Computed values

## tetragonal Ni5Cd (P4/mmm)
DFT (PBEsol) results
remark: another spin order may be lower
magnetic moment per formula unit: 2.35 μB

## monoclinic La2MnSnO6 (C2/m)
AM05 results
remark: another spin order may be lower
magnetic moment per formula unit: 5.0 μB

## Zr2Mo3Ge4 (P21/c)
DFT (r2SCAN) results
magnetic moment per formula unit: 0.00 μB

## Cs2MnI6 (Fm-3m)
r²SCAN+U results
magnetic moment per formula unit: 3.05 μB

## Lu2Ni14Si3 (R-3m)
DFT (r2SCAN) results
magnetic moment per formula unit: 0.00 μB

## trigonal ZrCrCN (P3m1)
DFT (LDA) results
magnetic moment per formula unit: 0.00 μB

## Ta2VFe5B2 (P4/mbm)
DFT (r2SCAN) results
magnetic moment per formula unit: 0.34 μB

## cubic Li2ZnGe (F-43m)
DFT (r2SCAN) results
magnetic moment per formula unit: 0.00 μB

## tetragonal Ni3Pt (I4/mmm)
DFT (PBEsol) results
magnetic moment per formula unit: 2.28 μB

## tetragonal LaVP2 (P4/nmm)
r²SCAN+rVV10 results
magnetic moment per formula unit: 0.00 μB

## hexagonal OsAl3 (P63/mmc)
DFT (r2SCAN) results
magnetic moment per formula unit: 0.00 μB

## ZnCoF4 (Cmmm)
PBEsol+U results
remark: another spin order may be lower
magnetic moment per formula unit: 3.0 μB

## CoTiO3 (R-3)
PBEsol+U results
remark: other calculations of this phase find no net moment
magnetic moment per formula unit: 3.02 μB

## orthorhombic Lu2Ni9Al (Cmmm)
DFT (r2SCAN) results
magnetic moment per formula unit: 1.78 μB

## orthorhombic Fe3Ge (Cmcm)
MS-B86bl results
remark: another spin order may be lower
magnetic moment per formula unit: 6.61 μB

## Li2Zn3S4 (P-43m)
DFT (PBE) results
magnetic moment per formula unit: 0.00 μB

## AlV2S4 (I41/amd)
DFT (r2SCAN) results
magnetic moment per formula unit: 0.00 μB

## rhombohedral ScCr2GeS6 (R3)
DFT (r2SCAN) results
magnetic moment per formula unit: 5.18 μB

## RuMn (P4/mmm)
WC results
magnetic moment per formula unit: 0.00 μB

## orthorhombic Mn2Se3 (Immm)
DFT (r2SCAN) results
magnetic moment per formula unit: 8.0 μB

## BeMnF6 (Cc)
r²SCAN+U results
remark: the magnetic order is undecided
magnetic moment per formula unit: 3.00 μB

## orthorhombic BaHfS3 (barium hafnium sulfide) (Pnma)
r²SCAN+rVV10 results
magnetic moment per formula unit: 0.00 μB

## monoclinic Sr2BiRuO6 (P21/c)
DFT (r2SCAN) results
magnetic moment per formula unit: 0.00 μB

## Pt3Cd (Cmmm)
DFT (r2SCAN) results
magnetic moment per formula unit: 0.00 μB

## rhombohedral LaCuO3
r²SCAN+rVV10 results
magnetic moment per formula unit: 0.00 μB

## monoclinic CsHS3 (P21)
r²SCAN+rVV10 results
magnetic moment per formula unit: 0.00 μB

## monoclinic RbPuNbO6 (C2)
DFT (r2SCAN) results
magnetic moment per formula unit: 2.00 μB

## Rb2KCrF7 (P4/mbm)
PBE+U results
remark: another spin order may be lower
magnetic moment per formula unit: 2.00 μB

## rhombohedral KCu4Sb2 (R-3m)
DFT (r2SCAN) results
magnetic moment per formula unit: 0.00 μB

## monoclinic YVO2(SeO3)2 (P21/c)
hybrid DFT (HSE06) results
magnetic moment per formula unit: 0.00 μB

## orthorhombic CuMgCoO4 (Imma)
r²SCAN+U results
magnetic moment per formula unit: 0.00 μB

## cubic ThRhSb (F-43m)
r²SCAN+D4 results
magnetic moment per formula unit: 0.00 μB